Computed values

Q: What does DFT (r2SCAN) give for TaZn (space group Pmna)?
A: The magnetic moment is 0.00 μB per atom.

Task: estimate the DFT (r2SCAN) result for orthorhombic Ta16B15 (space group Cmcm, No. 63).
Answer: magnetic moment 0.00 μB per atom

Q: What does optB86b-vdW give for KPt2Se3 (space group R-3m)?
A: The magnetic moment is 0.00 μB per atom.

Q: What does DFT (PBEsol) give for orthorhombic TiCo6Al6 (space group Immm, No. 71)?
A: The magnetic moment is 0.25 μB per atom.

Task: estimate the DFT (r2SCAN) result for MoCrCo2 (space group P4/mmm).
Answer: magnetic moment 0.28 μB per atom

Q: What does r2SCAN+rVV10 give for tetragonal PdSnTe2 (space group I-42d, No. 122)?
A: The magnetic moment is 0.00 μB per atom.

Task: estimate the TM result for CaMn2P2 (space group I4/mmm) (-1% biaxial strain in the (001) plane).
Answer: magnetic moment 0.54 μB per atom

Q: What does r2SCAN0 give for rhombohedral CdAl2O4 (space group R-3, No. 148)?
A: The magnetic moment is 0.00 μB per atom.